Simulation summary

formula & symmetry & system & theory & remark & result \\
\hline
Ta$_2$VFe & P4/mmm, #123 & - & r2SCAN & - & formation energy -0.05 eV/atom \\
Ti$_3$Ru$_5$P$_4$ & Pm, #6 & - & r2SCAN & - & unscreened plasma energy of free electrons 1.63 eV; least unscreened plasma energy over polarisations 0.89 eV; lowest plasmon 23.07 eV; sunlight absorbed by an opaque piece 44 %; daylight through a 10 nm film 15 %; width of hyperbolic range 0.00 eV \\
Ca2LuNi7P3 & I-4m2 & on the lattice of Ca2LuPt7P3 & PBEsol+DMFT & - & largest lasting moment of a d shell in the paramagnet 0.203 μB; largest instantaneous moment of a d shell 1.010 μB; mass enhancement of the quasiparticles 1.561 \\
Ag$_2$GaAlTe$_4$ & I$\bar{4}$, #82 & gallium-on-silver antisite defect (Ga$_{\mathrm{Ag}}$), site 2a: 0 0 0 & r²SCAN+rVV10 with HSE06 band edges & further charges may be stable & transition level above valence band (+2/0) 0.66 eV; transition level below conduction band (+2/0) 0.98 eV \\
Pt$_3$Al & P$\bar{6}$m2, #187 & - & PBEsol & doubtful & mean Fermi velocity 6.434 10⁵ m/s \\
K$_2$Zr(BO$_3$)$_2$ & R$\bar{3}$m, #166 & p-type conduction & r²SCAN + SOC & - & Seebeck coefficient at 300 K (doping 1e+18 per cm³) 623 μV/K; Seebeck coefficient at 300 K (doping 1e+19 per cm³) 426 μV/K; Seebeck coefficient at 300 K (doping 1e+20 per cm³) 231 μV/K; Seebeck coefficient at 300 K (doping 1e+21 per cm³) 61 μV/K \\
SrCu$_2$Sb$_2$ & C2/m, #12 & - & r2SCAN & - & volume 22.7 Å³/atom \\
Ba$_9$Ge$_4$O & I4/m, #87 & electron transport & r²SCAN + SOC & The undoped crystal's own electrons and holes change the coefficient by 10 μV/K or more up to 10¹⁹ per cm³ at 600 K and up to 10²⁰ at 900 K, and the second set's often at heavier doping and lower temperature too. Those values hang on the gap, and on giving electrons and holes the same relaxation time. r2SCAN usually makes a gap too narrow. HSE06 gives these bands a gap of 0.39 eV & Seebeck coefficient at 300 K (doping 1e+18 per cm³) -426 μV/K; Seebeck coefficient at 300 K (doping 1e+19 per cm³) -244 μV/K; Seebeck coefficient at 300 K (doping 1e+20 per cm³) -101 μV/K; Seebeck coefficient at 300 K (doping 1e+21 per cm³) -31 μV/K \\